r2SCAN predicts that Ti₂MnPtSb₂ (space group R3m) has a states at the Fermi level of 0.31 per eV per atom.

r2SCAN gives RhIrZn₂ (space group Cm) a states at the Fermi level of 0.30 per eV per atom.

r2SCAN predicts that Cu₃Ir₄O₁₂ (space group Im3̄) has a site moments (Cu) of 0.28 μB, a site moments (Ir) of 0.43 μB and a site moments (O) of 0.16 μB.

B3PW91 predicts that the point defect As_Zn (site 2 of 2) in 4H-ZnS (1 out of 16) has a computed widest gap near the Fermi level of 1.496 eV, a computed gap between filled and empty levels of 0.000 eV, a net spin moment of the cell of 1 μB and a largest spin moment on one atom of 0.323 μB. As measured, undoped ZnS (4H, P63mc) has a band gap of 3.85 eV.